{"compound": "Zr3ICl2", "space_group": "C2/m", "method": "optB86b-vdW", "total magnetic moment per formula unit [μB]": 0.00}